| formula | space group | functional | r2SCAN+SOC band gap [eV] |
|---|---|---|---|
| Na2BiGaBr6 | R3 | r2SCAN+SOC | 1.40 |